Computed values

[r²SCAN] LaPtSr2 (P4/nmm): N(EF) including spin-orbit coupling = 0.71 per eV per atom
[r²SCAN] CaScSn (P4/nmm): N(EF) = 0.16 per eV per atom
[HSE] melt-quenched amorphous O0.625Al0.25Hf0.125, Al vacancy, site-averaged (remark: this method failed its lab check; a learned potential made the glass): (1-/2-) CTL above the VBM = 1.99 eV, (1-/2-) CTL below the CBM = 3.74 eV, (2-/3-) CTL above the VBM = 1.85 eV, (2-/3-) CTL below the CBM = 3.88 eV, (1-/3-) CTL above the VBM = 1.92 eV, (1-/3-) CTL below the CBM = 3.81 eV
[GGA-PBEsol] V5Ni (Cmmm), on the lattice of V5Pt: density of states within about 0.2 eV of the Fermi energy = 1.212 states/eV per atom
[HSE] Br2CoO (Immm): calculated E_gap = 0.0 eV
[r2SCAN+rVV10 shifted to the HSE06 gap] C14H14O3P2S (P-1): long-wavelength refractive index = 1.77, optical permittivity ε_opt = 3.14, optical constant n at 589 nm = 1.81, long-wavelength Δn = 0.183, birefringence (λ = 589 nm) = 0.204, νd = 27
[r²SCAN] ZrWIr6 (P-6m2): single-crystal elastic constant C11 = 593 GPa, single-crystal elastic constant C12 = 197 GPa, single-crystal elastic constant C13 = 185 GPa, single-crystal elastic constant C33 = 663 GPa, single-crystal elastic constant C44 = 167 GPa
[r2SCAN+rVV10] CsTiSe2S (P-1): m*h (6° off [101]) = 0.68 mₑ, m*h (12° off [011]) = 3.0 mₑ, m*h (14° off [110]) = 5.5 mₑ
[r²SCAN] C2Ta2Tc (P4/nmm): average volume per atom = 12 Å^3/atom
[r2SCAN+rVV10] GeO2(100) [P4_2/mnm] covered by Al(100) [Fm-3m] (remark: this method failed a lab check: work of separation): interface separation energy = 3.13 J/m2
[r²SCAN] CuF2LiPb2S2 (P-4m2), (001)-plane biaxial strain: -3.6%, cell clamped out of plane: CBM effective mass = 0.42 mₑ
[r²SCAN] Ba4GaZn3 (Pmm2): shear modulus = 10.7 GPa, elastic modulus = 27.9 GPa, Poisson's ratio σ = 0.31, crystal density = 4.89 g/cm3, bulk modulus under hydrostatic loading = 23.9 GPa, Ranganathan–Ostoja-Starzewski anisotropy index = 0.70
[r²SCAN] Au8In2Sb (P-1), 121Sb Mössbauer effect: Sb isomer shift δ (vs. InSb) = -2.09 mm/s, Mössbauer quadrupole coupling of antimony = 4.29 mm/s, electric field gradient Vzz at Sb = -9.79 ×10²¹ V/m², Sb quadrupolar asymmetry parameter ηQ = 0.59
[r2SCAN+rVV10] R3m RbIO3(11-20) on I-42d CuGaS2(110), fit 2: interface separation energy = 0.562 J/m2, shortest interatomic distance across the interface = 1.95 Å, interface dipole barrier = -0.985 eV
[r²SCAN] Pt4Sc4Y5 (I4/m) (remark: metallic, and in good metals electrons carry most of the heat): B/G = 3.96, speed of longitudinal sound waves = 3.82 km/s, shear sound velocity = 1.66 km/s, average elastic wave velocity vm = 1.88 km/s, T_Debye = 196 K, κph,min = 0.49 W/m·K
[r²SCAN] Pd6ScZn5 (Cmmm): N(EF) = 0.28 per eV per atom
[SCAN] AuK (Cmcm): calculated E_gap = 0.4 eV
[HSE] AlP(100) [F-43m] on a ZnSiAs2(100) [I-42d] substrate, coincidence cell 3 (remark: not checked against measurements): VBO (AlP − ZnSiAs2) = -0.94 eV, CBO (AlP − ZnSiAs2) = -0.37 eV
[r2SCAN+U+rVV10] ClNiO2 (P-1): Fermi-level DOS projected onto Ni 3d orbitals (per eV per Ni atom) = 0.13, Fermi-level DOS projected onto Cl 3p orbitals (per eV per Cl atom) = 0.085, Fermi-level DOS projected onto O 2p orbitals (per eV per O atom) = 0.59
[GGA-PBEsol] Ba3O9PbZr2 (P-3m1): static dielectric constant κ = 55
[r²SCAN] Sc2Cr2Ge2C (C2/m): number of 3d electrons per scandium atom in filled states = 1.8, occupied Sc 3d band center relative to the Fermi level = -2.44 eV, number of 3d electrons per chromium atom in filled states = 5.1, occupied Cr 3d band center relative to the Fermi level = -2.42 eV, number of 4s electrons per germanium atom in filled states = 1.4, occupied Ge 4s band center relative to the Fermi level = -9.38 eV
[HSE] BiGaPt2Ti2 (101) (I-42d), top layer TiBi, then Pt, from the bulk band edges: E_vac − E_CBM = 3.3 eV
[r2SCAN with spin–orbit coupling] PdSiZr (Pnma) (remark: The undoped crystal's own electrons and holes change the coefficient by 10 μV/K or more up to 10²¹ per cm³ at 300 K, up to 10²¹ at 600 K and up to 10²¹ at 900 K, and the second set's often at heavier doping and lower temperature too. Those values, of which some even have their sign reversed, hang on the overlap, and on giving electrons and holes the same relaxation time. HSE06 gives these bands no gap): intrinsic c-axis conductivity normalised by the relaxation time τ at 300 K = 17 ×10¹⁸ per Ω m s, intrinsic c-axis conductivity normalised by the relaxation time τ at 600 K = 24 ×10¹⁸ per Ω m s, intrinsic c-axis conductivity normalised by the relaxation time τ at 900 K = 33 ×10¹⁸ per Ω m s
[r2SCAN+rVV10] CsO2PS (P-1): single-crystal elastic constant C45 = -1.2 GPa, single-crystal elastic constant C46 = -0.5 GPa, single-crystal elastic constant C56 = 0.6 GPa